First-principles data

formula	symmetry	method	result
cubic SnZnF$_{6}$	Fm-3m, #225	DFT (r2SCAN)	volume of the unit cell (Z = 4) 502.8 Å³; volume per atom 15.71 Å³
triclinic VAg$_{6}$F$_{12}$	P-1, #2	r2SCANh	volume of the conventional unit cell 280.2 Å³; number of formula units Z 1
SrIrIn2Ga2	Pmma	DFT (r2SCAN)	volume of the unit cell (12 atoms) 260.0 Å³
tetragonal MgPd$_{2}$Y$_{3}$	P4/mmm, #123	SevenNet-0 (machine-learned potential)	cell volume 142.2 Å³; number of formula units Z 1
cubic IrS$_{2}$	Pa-3, #205	DFT-PBE	conventional cell volume 189.4 Å³; number of formula units Z 4
tetragonal NaPbO$_{2}$	P4/mmm, #123	DFT (r2SCAN)	volume of the conventional unit cell 55.04 Å³; number of formula units Z 1
trigonal TiPt$_{5}$Mg$_{3}$Sr$_{3}$O$_{18}$	P312, #149	DFT (r2SCAN)	volume of the unit cell 416.7 Å³; number of formula units Z 1
tetragonal RhNiMg$_{4}$	I422, #97	r2SCAN+rVV10	conventional cell volume 209.3 Å³; number of formula units Z 2; volume per atom 17.44 Å³